Computed values

Within MACE-MPA-0 (machine-learned potential), Y4BiSbS4 (space group P4/mmm) is found to have an average volume per atom of 27 Å³/atom.
AgCa$_2$AtO$_6$ (space group R3, #146) was studied in r2SCAN, where its ⟨q$_{Bader}$⟩(Ag) equals 0.84 e, its ⟨q$_{Bader}$⟩(Ca) equals 1.62 e, its ⟨q$_{Bader}$⟩(At) equals 3.12 e and its ⟨q$_{Bader}$⟩(O) equals -1.20 e.
Within r2SCAN, SnCoNb (space group F-43m, #216) (remark: signs depend on the cell's orientation) is found to have a piezo coefficient d14 of -21.6 pC/N.
AuAg(01-12) (space group R-3m, #166) was studied in r2SCAN, where its γ$_{surf}$ equals 0.9 J/m^2.
Ca$_6$Se$_5$ (space group C2/m, #12) (calculated at 300 K) was studied in r²SCAN+rVV10, where its κ$_{lat}$ equals 7.0 W m-1 K-1, its isotopically pure lattice thermal conductivity equals 7.3 W m-1 K-1, its lattice thermal conductivity at a crystallite size of 100 nm equals 4.2 W m-1 K-1, its thermal diffusivity α (lattice only) equals 4.9 mm²/s, its heat capacity at constant volume (C$_v$) equals 1.43 MJ/(m³ K) and its heat-capacity-weighted anharmonic linewidth-to-frequency ratio in percent equals 0.82.
P-type carriers in TiZnBaSe$_4$ (space group P4/nbm, #125) was studied in HSE06 + spin-orbit coupling, where its thermoelectric power (TEP) at 600 K with doping of 1e+18 per cubic centimetre equals 636 uV/K, its thermoelectric power (TEP) at 600 K with doping of 1e+19 per cubic centimetre equals 438 uV/K, its thermoelectric power (TEP) at 600 K with doping of 1e+20 per cubic centimetre equals 245 uV/K and its thermoelectric power (TEP) at 600 K with doping of 1e+21 per cubic centimetre equals 84 uV/K.
Ir$_2$RhCo (space group Cm, #8) was studied in r2SCAN, where its electric field gradient (EFG) V$_{zz}$ at cobalt nuclei equals -2.79 ×10²¹ V/m², its unsigned quadrupole coupling constant (QCC) of Co equals 28.4 MHz, its highest ν$_{NQR}$(Co) equals 6.07 MHz and its electric field gradient (EFG) V$_{zz}$ at rhodium nuclei equals 1.12 ×10²¹ V/m².
Zn$_5$Au$_{12}$Sr$_2$ (space group R-3m, #166) was studied in r2SCAN, where its product of resistivity and electron mean free path along the least favourable axis equals 17.0 ×10⁻¹⁶ Ω m².
AlZr$_2$ (space group I4/mcm, #140) was studied in r2SCAN, where its unscreened Drude plasma energy equals 3.78 eV, its lowest bare plasma energy over all polarisations equals 3.43 eV, its lowest plasmon energy ħω_pl equals 6.06 eV, its solar absorptance α$_s$ (opaque) equals 43 %, its T$_{lum}$ (film thickness 10 nm) equals 23 % and its hyperbolic bandwidth equals 0.00 eV.
Within HSE06, magnesium incorporated on the zinc site in a-O$_{0.5714}$In$_{0.1429}$Ga$_{0.1429}$Zn$_{0.1429}$ (remark: this method missed its lab check; a learned potential made the glass; only 3 of 6 sites gave a value) is found to have a standard deviation of the vertical +1 → 0 trap level above the valence band edge, taken over sites of 0.20 eV.
Ga$_2$Ir$_2$CoMn$_2$V (space group P-4m2, #115) was studied in r2SCAN, where its number of 5d electrons per iridium atom in filled states equals 8.1, its barycentre of the filled part of the Ir 5d band referenced to the Fermi energy equals -3.09 eV, its number of 4s electrons per gallium atom in filled states equals 1.2, its barycentre of the filled part of the Ga 4s band referenced to the Fermi energy equals -7.53 eV, its number of 4p electrons per gallium atom in filled states equals 2.6 and its barycentre of the filled part of the Ga 4p band referenced to the Fermi energy equals -3.85 eV.
Within r2SCAN, ZnAs$_2$ (space group P2$_1$/c, #14) is found to have an average on-site force constant of Zn of 104 N/m and an average on-site force constant of As of 171 N/m.
CB electrons in V$_2$ScAgO$_7$ (space group C2, #5) was studied in HSE06 + spin-orbit coupling, where its (S²σ/τ)_max at T = 300 K equals 12 ×10¹⁰ W/(m K² s), its (S²σ/τ)_max at T = 600 K equals 23 ×10¹⁰ W/(m K² s) and its (S²σ/τ)_max at T = 900 K equals 26 ×10¹⁰ W/(m K² s).
Bi$_2$CaB$_4$O$_{10}$ (space group P-1, #2) was studied in HSE06, where its calculated bandgap energy equals 4.9 eV.
Within r2SCAN, GaPtRuTi (space group I-4m2, #119) is found to have a density of states at the Fermi energy of 0.26 per eV per atom.
Within r²SCAN+rVV10, a-Si$_{0.51}$Ca$_{0.22}$B$_{0.14}$Al$_{0.13}$O$_{1.645}$ (remark: a learned potential made the glass) is found to have a specific heat capacity in the harmonic approximation at 500 K of 0.967 J/(g K) and a specific heat capacity in the harmonic approximation at 600 K of 1.03 J/(g K).